Calculated properties

crystal & space group & theory & remark & result \\
\hline
RbMnSbCl$_6$ & #149 & r2SCAN+U+rVV10 & - & mean spins with what they induce (Mn) 5 μB \\
Rb$_2$AgCaF$_6$ (rubidium silver calcium fluoride) & #123 & DFT-r2SCAN & - & mean spins with what they induce (Ag) 0.96 μB \\
Li$_6$FeO$_4$ (lithium iron oxide) & #137 & r2SCAN+U & - & mean spins with what they induce (Fe) 4 μB \\
CsGdHgSe$_3$ (cesium gadolinium mercury selenide) & #63 & r2SCAN+rVV10 & - & mean spins with what they induce (Gd) 7 μB \\
RbVF$_4$·2H$_2$O & #15 & r2SCAN+U & - & mean spins with what they induce (V) 2 μB \\
SrCrReO$_6$ (strontium chromium rhenium oxide) & #149 & r2SCAN+U & - & mean spins with what they induce (Cr) 3 μB \\
NiIrO$_4$ (nickel iridium oxide) & #65 & DFT-r2SCAN & - & mean spins with what they induce (Ni) 1.68 μB; mean spins with what they induce (Ir) 0.52 μB \\
RbTl$_2$CrBr$_6$ (rubidium thallium chromium bromide) & #148 & r2SCAN+U+rVV10 & - & mean spins with what they induce (Cr) 3 μB \\
Mg$_2$FeWO$_6$ (magnesium iron tungsten oxide) & #1 & r2SCAN+U & Some of its fitted couplings may be false, so none of these values can be relied on & mean spins with what they induce (Fe) 4 μB \\
GdMoO5 & P21/c & DFT-r2SCAN & - & mean spins with what they induce (Gd) 7 μB \\
MgMnAu$_2$O$_6$ (magnesium manganese gold oxide) & #15 & r2SCAN+U & - & mean spins with what they induce (Mn) 3 μB \\
Cu$_6$MnTaSe$_8$ (copper manganese tantalum selenide) & #216 & DFT-r2SCAN & - & mean spins with what they induce (Mn) 2.18 μB \\
MoCrMn$_4$ intermetallic & #216 & DFT-r2SCAN & - & mean spins with what they induce (Cr) 2.68 μB; mean spins with what they induce (Mn) 2.55 μB \\
KCoB4O6F3 & P21/c & r2SCAN+U & - & mean spins with what they induce (Co) 3 μB \\
LiFeV(P$_2$O$_7$)$_2$ & #1 & r2SCAN+U & - & mean spins with what they induce (Fe) 5 μB; mean spins with what they induce (V) 1 μB \\
Fr$_2$TaI$_6$ (francium tantalum iodide) & #139 & r2SCAN+rVV10 & - & mean spins with what they induce (Ta) 1 μB \\